First-principles data

- orthorhombic HgCd2Te2Se [Cmc21]: HSE06 calculated direct gap Eg^dir 1.01 eV
- CoSi contact to InAlP2(110): r²SCAN interfacial energy 1.75 J m-2
- tetragonal BeCdSn2Bi4 [I-4]: PET-OMat-S (machine-learned potential) lowest q = 0 optical phonon frequency ν_opt (minus sign if imaginary) 31.21 cm⁻¹
- Ba4Ag3Ga [Pmm2]: r²SCAN modulus of rigidity (G) 9.5 GPa, E 25.1 GPa, Poisson's ratio 0.32, density 5.41 g/cm3, hydrostatic bulk modulus 22.8 GPa, universal anisotropy index A^U 0.44